Computed values

hybrid DFT (HSE06) predicts that In2Ga3P4As (R3m, #160) has a cell volume (hexagonal axes, 30 atoms) of 689.4 Å³ and a volume per atom of 22.98 Å³. DFT (r2SCAN) predicts that LuGa3Al2 (P-3m1, #164) has a cell volume of 106.7 Å³, a number of formula units Z of 1 and a volume per atom of 17.79 Å³. DFT (r2SCAN) predicts that Be3ZnS3Se (P3m1) has a cell volume (8 atoms) of 131.3 Å³. DFT-PBE gives Mn3SnN (Pm-3m, #221) a cell volume (5 atoms) of 58.10 Å³ and a volume per atom of 11.62 Å³. DFT (LDA) gives Pb6OS5 (C2/m, #12) a cell volume (Z = 2) of 563.7 Å³ and a volume per atom of 23.49 Å³. rev-vdW-DF2 gives SiS2 (silicon disulfide) (P42/mnm, #136) a cell volume of 105.5 Å³, a number of formula units Z of 2 and a volume per atom of 17.58 Å³. PET-OMat-S (machine-learned potential) predicts that Mg2SiO4 (magnesium orthosilicate) (Fd-3m, #227) has a cell volume (Z = 8) of 541.7 Å³ and a volume per atom of 9.672 Å³. PET-MAD-S 1.6 (machine-learned potential) gives Al3AsSb2 (Imm2) a cell volume (12 atoms) of 326.4 Å³. rev-vdW-DF2 gives IrPSe (Pca21) a cell volume (Z = 4) of 200.2 Å³. DFT-PBEsol predicts that wurtzite-kesterite copper zinc silicon sulfide has a cell volume of 280.8 Å³ and a number of atoms in the cell of 16. DFT (r2SCAN) predicts that YFe4As2 (P42/mnm, #136) (remark: doubtful) has a cell volume of 212.9 Å³ and a number of atoms in the cell of 14. r2SCAN+rVV10 predicts that Pb3ZrTi2O9 (Cmmm) has a cell volume of 385.8 Å³ and a number of atoms in the cell of 30. r2SCAN+U predicts that KPdCrF6 (R-3m, #166) has a cell volume (hexagonal axes) of 811.1 Å³ and a number of formula units Z of 6. r2SCAN+rVV10 gives RbGeBr3 (rubidium germanium bromide) (Pna21, #33) a cell volume of 677.4 Å³ and a number of atoms in the cell of 20. DFT (r2SCAN) predicts that Pd3B (Pnma) has a cell volume of 203.4 Å³ and a number of atoms in the cell of 16. DFT (r2SCAN) gives La3V2N6 (I4/mmm, #139) a cell volume (22 atoms) of 304.6 Å³ and a volume per atom of 13.84 Å³. EAM (force field) gives W3Mo5 (Cmm2, #35) a cell volume of 252.1 Å³ and a number of formula units Z of 2. DFT (r2SCAN) predicts that InCrS3 (R3c, #161) has a cell volume (hexagonal axes, 30 atoms) of 583.8 Å³. hybrid DFT (HSE06) predicts that BaCa3Pt6Cu2 (R3m, #160) has a cell volume (hexagonal axes) of 680.6 Å³, a number of formula units Z of 3 and a volume per atom of 18.90 Å³. DFT (r2SCAN) predicts that LaRh2Ge2 (I4/mmm, #139) has a cell volume of 186.9 Å³ and a number of formula units Z of 2. PBEsol+D3(BJ) gives BeCd4Se5 (I-4, #82) a cell volume (20 atoms) of 492.7 Å³. vdW-DF3-opt1 predicts that V3TiC4 (Cmmm, #65) has a cell volume of 145.2 Å³ and a number of atoms in the cell of 16. DFT (r2SCAN) gives TiPt4Zn3 (Pmma, #51) a cell volume (16 atoms) of 232.0 Å³ and a volume per atom of 14.50 Å³. DFT (r2SCAN) gives C15 LaNi2 a cell volume of 390.7 Å³ and a number of formula units Z of 8. MS-PBEl predicts that AgCd2GaS4 (Pm, #6) has a cell volume of 194.5 Å³ and a number of atoms in the cell of 8. DFT (r2SCAN) predicts that AuInSb (Amm2, #38) has a cell volume (24 atoms) of 603.6 Å³. r2SCAN+rVV10 gives ScSbTe (P4/nmm) a cell volume of 151.5 Å³ and a number of atoms in the cell of 6. DFT-PBEsol gives SbTe3 (R3m, #160) a cell volume (hexagonal axes, Z = 3) of 362.0 Å³. Stillinger-Weber (force field) gives Cd2SeTe (I-42d, #122) a cell volume (16 atoms) of 491.1 Å³. vdW-DF2 predicts that L21 TiRu2Si has a cell volume of 228.9 Å³ and a number of atoms in the cell of 16. DFT (r2SCAN) gives C15b ZrNi5 a cell volume of 293.5 Å³ and a number of formula units Z of 4. DFT-PBEsol predicts that Si3C (P3m1, #156) has a cell volume of 58.11 Å³, a number of atoms in the cell of 4 and a volume per atom of 14.53 Å³.